## Cd₃SnTe₄ [I4̄2m]
B1WC results
unit cell volume (Z = 2): 584.6 Å³

## CsRbH2S2 [Pm]
HISS results
unit cell volume (6 atoms): 174.1 Å³
volume per atom: 29.02 Å³

## V₃O₄ [Fd3̄m]
MS2 results
remark: doubtful
unit cell volume: 611.5 Å³
number of formula units Z: 8

## LaY₃Ag₂ [P4/mmm]
DFT-LDA results
unit cell volume (6 atoms): 151.0 Å³

## GaAl₂N₃ [Imm2]
r2SCAN meta-GGA results
unit cell volume: 128.8 Å³
number of atoms in the cell: 12

## RhNi₃Ag₂ [P1]
r2SCAN meta-GGA results
remark: doubtful
unit cell volume (Z = 1): 80.76 Å³
volume per atom: 13.46 Å³

## Ag₃Cu₃Sn₂ [Pm]
DFT (PBEsol) results
unit cell volume: 129.9 Å³
number of formula units Z: 1
volume per atom: 16.24 Å³

## Ti₂IrPdSi₄ [Pm]
DFT (PBE) results
unit cell volume (Z = 1): 117.8 Å³

## Y₂In₂Se₅S [Cm]
HSE06+D3(BJ) results
unit cell volume (20 atoms): 537.8 Å³

## YbAsO4 [I41/amd]
HSE06 hybrid DFT results
unit cell volume (24 atoms): 300.7 Å³

## AcLaTl₂SeS₃ [Pm]
MACE-MPA-0 (machine-learned potential) results
unit cell volume (Z = 1): 253.7 Å³

## Au₄In₇Sb [Amm2]
DFT (PBEsol) results
unit cell volume (Z = 2): 564.8 Å³
volume per atom: 23.53 Å³

## Hf₂ZrZn₆ [P6/mmm]
r2SCAN meta-GGA results
unit cell volume: 150.0 Å³
number of formula units Z: 1
volume per atom: 16.67 Å³

## Y₃RhSi₃ [C2/m]
r2SCAN+rVV10 results
unit cell volume (28 atoms): 562.5 Å³

## Sc8CuTe3 [Pm]
r2SCAN meta-GGA results
unit cell volume: 831.2 Å³
number of formula units Z: 3

## Sr₂HfSnO₆ [Fm3̄m]
DFT (PBE) results
unit cell volume: 560.5 Å³
number of formula units Z: 4

## TlAc3O6 [Cmc21]
r2SCAN+rVV10 results
unit cell volume: 726.8 Å³
number of formula units Z: 4
volume per atom: 18.17 Å³

## Cd3S2Se [P3m1]
MACE-MPA-0 (machine-learned potential) results
unit cell volume: 330.8 Å³
number of atoms in the cell: 12

## CrRu2Zn [P4/mmm]
r2SCAN meta-GGA results
unit cell volume: 52.36 Å³
number of atoms in the cell: 4
volume per atom: 13.09 Å³

## CsYGeSe₃ [P2₁/m]
r2SCAN+rVV10 results
unit cell volume (Z = 2): 386.6 Å³

## damiaoite (PtIn₂)
PET-OMat-S (machine-learned potential) results
unit cell volume: 270.5 Å³
number of formula units Z: 4
volume per atom: 22.54 Å³

## BaRhO₃ [R3̄c]
r2SCAN meta-GGA results
unit cell volume (hexagonal axes): 389.7 Å³
number of atoms in the cell: 30

## K₅Pu₃O₁₂ [P6̄2m]
r2SCAN+U results
unit cell volume: 341.8 Å³
number of formula units Z: 1

## SrMg₂Ag₃ [P6/mmm]
DFT (PBEsol) results
unit cell volume (6 atoms): 132.6 Å³